Q: What does DFT (r2SCAN) give for Ba1 Lu2 S4 [Pnma]?
A: The mean electron mass is 0.47 electron masses.